formula, space group, functional, result
SrAu2, Imma, DFT-r2SCAN, occupation n_5d per Au atom 9.8; occupied Au 5d band centre relative to E_F -4.45 eV
La₄PNS₂, P2/m, DFT-r2SCAN, bulk elastic modulus 88 GPa